body-centered cubic lanthanum by DFT-r2SCAN => ε_2 at 3 eV excluding the intraband (Drude) term 4.9, ε_2 at 5 eV excluding the intraband (Drude) term 4.6
ruthenium aluminum silicide (Ru₃Al₂Si₃) in P-1 by HSE06 with spin–orbit coupling => thermoelectric power of the undoped crystal along its lowest-resistivity direction at 300 K 470 μV/K, thermoelectric power of the undoped crystal along its lowest-resistivity direction at 600 K 396 μV/K, thermoelectric power of the undoped crystal along its lowest-resistivity direction at 900 K 325 μV/K, Seebeck coefficient S of the undoped material at 300 K along the axis of second-highest conductivity 711 μV/K, Seebeck coefficient S of the undoped material at 600 K along the axis of second-highest conductivity 393 μV/K, Seebeck coefficient S of the undoped material at 900 K along the axis of second-highest conductivity 339 μV/K